First-principles data

Q: What does r²SCAN+U give for Cr2O12P3 in P21/c?
A: The energy above hull is 77 meV/atom, the states at Fermi level is 0.25 per eV per atom, the unenhanced Sommerfeld coefficient is 10.2 mJ/(mol K²) and the density is 3.24 g/cm³.

Q: What does r²SCAN give for AlRu2O6 in P321?
A: The energy above hull is 23 meV/atom, the cohesive energy is 5.39 eV/atom, the states at Fermi level is 0.17 per eV per atom, the unenhanced Sommerfeld coefficient is 3.60 mJ/(mol K²) and the density is 6.11 g/cm³.

Task: estimate the r²SCAN result for CaRhZn4 in Pmma.
Answer: energy above hull 72 meV/atom, cohesive energy 2.56 eV/atom, states at Fermi level 0.35 per eV per atom, unenhanced Sommerfeld coefficient 4.98 mJ/(mol K²) and density 6.31 g/cm³

Task: estimate the r²SCAN result for AuPd3Si4Y2 in P-4m2.
Answer: energy above hull 45 meV/atom, cohesive energy 5.11 eV/atom, states at Fermi level 0.34 per eV per atom, unenhanced Sommerfeld coefficient 7.9 mJ/(mol K²), density 7.70 g/cm³ and formation energy with spin-orbit coupling -0.854 eV/atom

Task: estimate the r²SCAN result for Ge2NSc4 in I4/mmm.
Answer: energy above hull 61 meV/atom, cohesive energy 5.32 eV/atom, states at Fermi level 0.70 per eV per atom, unenhanced Sommerfeld coefficient 11.48 mJ/(mol K²) and density 4.40 g/cm³

Task: estimate the r²SCAN result for FePd4W in P4/mmm.
Answer: energy above hull 35 meV/atom, cohesive energy 4.93 eV/atom, states at Fermi level 0.59 per eV per atom, unenhanced Sommerfeld coefficient 8.34 mJ/(mol K²), density 12.62 g/cm³ and formation energy with spin-orbit coupling -0.086 eV/atom

Task: estimate the r²SCAN result for half-Heusler MnIrSb in F-43m.
Answer: energy above hull 32 meV/atom, cohesive energy 4.69 eV/atom, states at Fermi level 0.52 per eV per atom, unenhanced Sommerfeld coefficient 3.66 mJ/(mol K²), density 10.72 g/cm³ and formation energy with spin-orbit coupling -0.379 eV/atom

Task: estimate the r²SCAN result for Au4CuY5 in P4/mmm.
Answer: energy above hull 38 meV/atom, cohesive energy 4.60 eV/atom, states at Fermi level 0.51 per eV per atom, unenhanced Sommerfeld coefficient 12.1 mJ/(mol K²), density 9.51 g/cm³ and formation energy with spin-orbit coupling -0.800 eV/atom